When C8H9NOS (P-1) is calculated with r2SCAN+rVV10, the volume of the unit cell (Z = 2) is 384.0 Å³.
When alpha-Ga2O3 (R-3c) is calculated with PET-MAD-S 1.6 (machine-learned potential), the volume of the conventional unit cell (hexagonal axes, 30 atoms) is 289.9 Å³ and the volume per atom is 9.662 Å³.
When Ti2MoPd (P4/mmm) is calculated with GGA-PBEsol, the conventional cell volume is 61.00 Å³ and the number of formula units Z is 1.
When ThIr2Si2 (I4/mmm) is calculated with GGA-PBEsol, the cell volume (10 atoms) is 168.4 Å³.